At the DD-RSH-CAM with spin-orbit coupling level, Ge4SiS6 in Cc shows a computed E_g of 2.36 eV.
At the r²SCAN+rVV10 level, La4SbSe2S in Imma shows a computed E_g of 0.00 eV.
According to HSE, LiScO2 in R-3m has a computed E_g of 5.65 eV.
According to r²SCAN-L, PbSi4C4Sn in P3m1 has a computed E_g of 0.00 eV.
According to r²SCAN, Zr2Ge(101) in I4/mcm (thickness t = 10.4 Å) has a computed E_g of 0.00 eV.
According to TM, NbRu2In in Fm-3m has a computed E_g of 0.00 eV.
According to HSE, RbKMnCl6 in P312 has a computed E_g of 2.33 eV.
At the DD-RSH-CAM level, LaZrBiO6 in P312 shows a computed E_g of 4.61 eV.
According to r²SCAN+rVV10, Rb4Y3HfS8 in R-3m has a computed E_g of 0.00 eV.
At the HSE level, FePdPtZn in I-4m2 shows a computed E_g of 0.00 eV.
At the r²SCAN level, Tb3Co7Be2 in R-3m (remark: 4f levels left out) shows a computed E_g of 0.00 eV.
At the r²SCAN level, Sc4Ni2RuGa in R-3m shows a computed E_g of 0.00 eV.